YPdZnIn (F-43m) / r²SCAN / cell volume: 309.8 Å³ / number of atoms in the cell: 16
Be5Zr (P6/mmm) / DFT-LDA / unit cell volume (6 atoms): 59.50 Å³ / volume per atom: 9.917 Å³